Simulation summary

## rock salt neodymium monotelluride, species: Nd Te
r2SCAN+rVV10 results
energy to give off solid Nd: 1.14 eV per Nd atom
mass of neodymium liberated in step 1 relative to initial sample mass: 8.8 %
reaction energy for loss of solid Te: 3.28 eV per Te atom
mass of tellurium liberated in step 1 relative to initial sample mass: 15.6 %